Simulation summary

Formula  Symmetry  System  Functional  Median free path (heat carriers) [nm]  Median speed (heat carriers) [km/s]  Median lifetime (heat carriers) [ps]
Ba$_3$Sc$_2$O$_6$  No. 139  T/K = 600  DFT-r2SCAN  7.1  2.7  3.0
CdGeO3 ilmenite  R-3  at 600 K  DFT-r2SCAN  24  3.3  6.9
ZnS  P3m1  at 300 K  DFT-r2SCAN  310  2.7  110
MgV$_2$O$_4$  No. 88  T/K = 600  r2SCAN+U  59  4.1  12
Be$_2$TeSe  No. 122  T/K = 600  DFT-r2SCAN  61  2.6  27
Li$_3$MnO$_4$ (lithium manganate(V))  No. 31  T/K = 600  r2SCAN+U  18  3.3  5.3
BaZnMnTe$_3$  No. 63  T/K = 300  r2SCAN+rVV10  6.1  1.4  4.5
Sr$_3$FeRhO$_6$  No. 167  T/K = 300  r2SCAN+U  21  3.2  6.1
FeOF (iron oxyfluoride)  No. 84  T/K = 600  r2SCAN+U  5.8  3.4  1.6
Al$_2$CO (aluminum monoxycarbide)  No. 33  T/K = 300  DFT-r2SCAN  41  4.9  8.1
Sr$_2$GdO$_4$  No. 55  T/K = 600  DFT-r2SCAN  11  2.5  3.9
Ca$_4$SiN$_4$  No. 14  T/K = 300  DFT-r2SCAN  33  4.1  6.6
MgZnSi2As4  I-4  at 300 K  DFT-r2SCAN  220  2.8  73
Fe$_6$Ga$_5$  No. 12  T/K = 300  DFT-r2SCAN  20  2.6  6.3
NbNiIn  No. 216  T/K = 600  DFT-r2SCAN  26  2.9  6.5
Mn$_3$Sn$_2$  No. 62  T/K = 300  DFT-r2SCAN  28  2.4  10
Nd3Au3Sb4  I-43d  at 600 K  r2SCAN+rVV10  27  1.9  10
BaGeSe$_2$  No. 26  T/K = 600  r2SCAN+rVV10  8.9  1.8  4.6
Ag$_3$(AsO$_4$)$_2$  No. 14  T/K = 300  DFT-r2SCAN  17  1.9  8.8
Mo2TeSeS2  P3m1  at 300 K  r2SCAN+rVV10  120  3.1  30
Na$_2$ZnSi$_2$O$_6$  No. 43  T/K = 600  DFT-r2SCAN  7.9  3.0  2.3
Cs3GaSe3  P21/c  at 300 K  r2SCAN+rVV10  8.3  1.1  5.3
Gd$_2$VO$_4$(AsO$_4$)  No. 119  T/K = 600  DFT-r2SCAN  21  3.0  6.1
Ti$_4$ON$_3$  No. 221  T/K = 600  DFT-r2SCAN  71  4.7  17
CuGaCr4S8  F-43m  at 300 K  DFT-r2SCAN  200  3.2  60
BaBi$_2$O$_4$  No. 12  T/K = 300  r2SCAN+rVV10  10  1.7  6.7
Mg$_3$SeS$_2$  No. 71  T/K = 600  DFT-r2SCAN  17  3.7  4.2
Cr2MoO6  P42/mnm  at 300 K  r2SCAN+U  72  4.2  15
α-calcium silicon nitride  -  T/K = 300  DFT-r2SCAN  31  4.4  6.2
FeNbS$_5$  No. 11  T/K = 300  r2SCAN+rVV10  31  2.3  12
spinel Lu$_2$MgSe$_4$  -  T/K = 600  r2SCAN+rVV10  57  1.8  27
Y$_6$IrO$_{12}$  No. 148  T/K = 300  DFT-r2SCAN  46  3.3  13